Simulation summary

According to r²SCAN, YRu3Si2 (P6/mmm) has a shear modulus of 89.3 GPa, a Young's modulus E of 232 GPa, a Poisson's ratio σ of 0.30, a crystallographic density D<sub>x</sub> of 7.77 g/cm³, a B of 194 GPa and a universal anisotropic index of 0.17.

At the r²SCAN level, Sr5Si2N6 (C2/c) shows a shear modulus of 41.7 GPa, a Young's modulus E of 108 GPa, a Poisson's ratio σ of 0.30, a crystallographic density D<sub>x</sub> of 4.45 g/cm³, a B of 87.5 GPa and a universal anisotropic index of 0.85.

Experimentally, ThSiTe (tetragonal) has a density of 8.07 g/cm³ (powder, calculated from X-ray cell). According to r²SCAN+rVV10, ThSiTe (I4/mmm, no. 139) has a shear modulus of 47.8 GPa, a Young's modulus E of 120 GPa, a Poisson's ratio σ of 0.25, a crystallographic density D<sub>x</sub> of 8.08 g/cm³, a B of 80.5 GPa and a universal anisotropic index of 0.68.

According to r²SCAN, Hf<sub>2</sub>CaSrO<sub>6</sub> (Pmn2<sub>1</sub>, no. 31) has a shear modulus of 97 GPa and a Young's modulus E of 244 GPa.

According to r²SCAN, ZnPd<sub>4</sub>Y<sub>5</sub> (P4/mmm, no. 123) has a shear modulus of 32.3 GPa, a Young's modulus E of 86.5 GPa, a Poisson's ratio σ of 0.34, a crystallographic density D<sub>x</sub> of 7.18 g/cm³, a B of 88.4 GPa and a universal anisotropic index of 0.02.

According to r²SCAN, Fe<sub>3</sub>Y<sub>4</sub>B<sub>6</sub> (C2/m, no. 12) has a shear modulus of 43.7 GPa, a Young's modulus E of 115 GPa, a Poisson's ratio σ of 0.31, a crystallographic density D<sub>x</sub> of 5.40 g/cm³, a B of 99.4 GPa and a universal anisotropic index of 24.

According to r²SCAN+U, Mg14Cd4Ni3O21 (C2/m) has a shear modulus of 103 GPa and a Young's modulus E of 255 GPa.

Experiment gives Gd2Cl3 (Cm) a density of 5.21 g/cm³ (single crystal, X-ray density, X-ray diffraction). According to r²SCAN+rVV10, Gd<sub>2</sub>Cl<sub>3</sub> (C2/m, no. 12) has a shear modulus of 19.4 GPa, a Young's modulus E of 48.7 GPa, a Poisson's ratio σ of 0.26, a crystallographic density D<sub>x</sub> of 5.26 g/cm³, a B of 31.9 GPa and a universal anisotropic index of 0.56.